Simulation summary

Crystal  Symmetry  Functional  Result
SnGe  I-4m2  PET-OMat-S (machine-learned potential)  cell volume V 95.08 Å³; number of formula units Z 2; volume per atom 23.77 Å³
YHf<sub>2</sub>B<sub>6</sub>  P6/mmm  PBEsol  unit cell volume 93.26 Å³; number of formula units Z 1
Hf2Al  I4/mmm  PBEsol  unit cell volume 118.1 Å³; number of formula units Z 2; volume per atom 19.69 Å³
AgIn<sub>2</sub>  Cmmm  r2SCAN  cell volume V (Z = 2) 134.8 Å³
La<sub>8</sub>GeP<sub>5</sub>  I-4  r2SCAN+rVV10  conventional cell volume 739.8 Å³; number of formula units Z 2; volume per atom 26.42 Å³
Tl<sub>2</sub>ClBr  R-3m  PBEsol  unit-cell volume (hexagonal axes) 401.1 Å³; number of formula units Z 3
MnCrSnO6  P42nm  r2SCAN+U  conventional cell volume (18 atoms) 184.5 Å³
CSe<sub>2</sub>  Pnma  LDA  unit cell volume 305.8 Å³; number of atoms in the cell 12
CsYCdSe<sub>3</sub>  Cmcm  r2SCAN  unit cell volume 771.8 Å³; number of formula units Z 4
Pr<sub>3</sub>Ni  Pnma  r2SCAN  unit cell volume (Z = 4) 473.6 Å³
Zn<sub>2</sub>Sn<sub>3</sub>O<sub>8</sub>  P6<sub>3</sub>mc  r2SCAN  conventional cell volume (Z = 2) 314.9 Å³
Zn3SeC3  P-6m2  vdW-DF3-opt2  cell volume V (7 atoms) 90.71 Å³